DFT results

crystal; symmetry; case; method; electron-phonon coupling constant
Ca3B7C13; Pmm2, orthorhombic; spin-orbit: if heavy; linear response in r2SCAN; 0.84
CuBe6; R-3, rhombohedral; spin-orbit: if heavy; linear response in r2SCAN; 0.34
BaPtGa; P213, cubic; -; linear response in r2SCAN; 0.56
Sr3Ga3Al; C2/m; -; linear response in r2SCAN; 0.46
Cu7Be6; R-3m, rhombohedral; -; linear response in PBEsol; 0.41